DFT results

PBEsol gives MoNbTiZn (space group P4mm) (uniaxial strain ∥ [001]: -1%) a lowest optical phonon at the zone centre (negative if imaginary) of 147.5 cm⁻¹.
HSE06+D3(BJ) gives C2H12F6N6Ti (space group C2/m) (at 8 GPa) a volume of 7.3 Å³ per atom.
PBEsol predicts that a neutral N vacancy (site 2 of 3) in In6N5As (space group Cm) (36-atom cell, from the pure elements) has a defect formation energy of 0.96 eV.
r2SCAN+rVV10 gives Mg₃N₂Se₂V (space group P2₁) a density of 3.82 g/cm³, an energy above competing phases of 151 meV/atom and a cohesive energy of 4.39 eV/atom.
r2SCAN predicts that Ba₂O₅Zr₂ (space group P4/mmm) has a permittivity at 633 nm (ε1) of 2.6 and a permittivity at 633 nm (ε2) of 2.3.
r2SCAN gives Ni₂Sn₂TiZr (space group Pm) an electrons per atom (filled shells, Zr 4d) of 3.1, a band centre from the valence band top (filled shells, Zr 4d) of -2.00 eV, an electrons per atom (filled shells, Ti 3d) of 2.9, a band centre from the valence band top (filled shells, Ti 3d) of -1.46 eV, an electrons per atom (filled shells, Ni 3d) of 8.8 and a band centre from the valence band top (filled shells, Ni 3d) of -2.07 eV.
r2SCAN gives CuFO₃V (space group P1̄) (T/K = 300) a cubic forces at classical thermal displacements percent of harmonic of 15, a four phonon percent of heat carrying phonons scattering of 9 and a tunnelling percent of conductivity of 10.
r2SCAN+rVV10 gives Ba₃N₂ (space group P3̄m1) an interband ε2 (3 eV) of 5.0 and an interband ε2 (5 eV) of 2.8.
r2SCAN predicts that VWSi2C4 (space group P3m1) has a lowest optical phonon at the zone centre (negative if imaginary) of 96.11 cm⁻¹.
r2SCAN gives Ag₃AuF₁₂ (space group P1̄) a states at the Fermi level per eV per atom of its element (Ag 4d) of 0.20, a states at the Fermi level per eV per atom of its element (Au 5d) of 0.025 and a states at the Fermi level per eV per atom of its element (F 2p) of 0.042.
r2SCAN+rVV10 gives S₆₂Ge₃₈ glass (remark: a learned potential made the glass; its conductivities tend to be high) a Cahill-Pohl minimum thermal conductivity at 300 K of 0.40 W/(m K), a Cahill-Pohl minimum thermal conductivity at high temperature of 0.41 W/(m K), a longitudinal speed of sound of 3.03 km/s and a transverse speed of sound of 1.73 km/s.
r2SCAN+rVV10 with HSE06 band edges gives a substitutional Zr impurity at the Hf site in HfI₄ (space group C2/c) a zero phonon line (hole capture at charge -1) of 2.64 eV, a relaxation energy (hole capture at charge -1) of 0.37 eV, a mean phonon energy (hole capture at charge -1) of 16 meV, a lower bound on the Huang Rhys factor (hole capture at charge -1) of 22.9, a classical barrier to nonradiative capture (hole capture at charge -1) of 3.47 eV and an emission peak if radiative (hole capture at charge -1) of 2.27 eV.
r2SCAN predicts that AgCd₂Ga (space group R3m) has a lowest optical phonon at the zone centre (negative if imaginary) of 45.99 cm⁻¹.
r2SCAN predicts that GeHf₂O₆ (space group P3̄1c) has a density of 8.58 g/cm³, an energy above competing phases of 136 meV/atom and a cohesive energy of 6.76 eV/atom.
HSE06 gives FeO₄Ta (space group F222) a net moment of 0.00 μB per atom.
r2SCAN+rVV10 gives La₂OSe₂ (space group Pnma) an energy above hull of 5 meV/atom, a cohesive energy of 6.23 eV/atom and a density of 5.97 g/cm³.
r2SCAN+rVV10 predicts that I₃Ir (space group R3̄) has a mean Bader basin volume (Ir) of 18.4 Å³ and a mean Bader basin volume (I) of 37.5 Å³.
r2SCAN gives NaBa3IrO6 (space group R-3c) an energy above hull of 0.0 meV/atom, a cohesive energy of 5.10 eV/atom, a density of 6.80 g/cm³ and a formation energy with spin-orbit coupling of -2.260 eV/atom.
r2SCAN+rVV10 predicts that HoIS (space group Pmmn) (T/K = 300) has a frequency below which heat is carried (50%) of 53 cm-1 and a frequency below which heat is carried (90%) of 227 cm-1.
rVV10 gives Cl₂Zn (space group P4₂/nmc) a computed band gap of 3.38 eV.
r2SCAN gives GeLu (space group P6̄2m) a shear modulus of 49 GPa and a Young's modulus of 121 GPa.
DD-RSH-CAM gives Ge on Mg's site in Mg2GeO4 (space group Pnma) (site 4c at 0.22 0.25 0.49) (remark: further charges may be stable) a transition level above valence band (+2/0) of 5.19 eV and a transition level below conduction band (+2/0) of 2.43 eV.
r2SCAN+rVV10 gives RbSmSe2 (space group R-3m) (at 300 K) a cubic forces at classical thermal displacements percent of harmonic of 21, a four phonon percent of heat carrying phonons scattering of 10 and a tunnelling percent of conductivity of 2.
r2SCAN predicts that γ-ErH₃ has a bulk modulus of 88 GPa. As measured, ErH3 (hexagonal (hcp metal sublattice), P-3c1) has a bulk modulus of 70 GPa (pressure derivative fixed at 4, equation of state fit).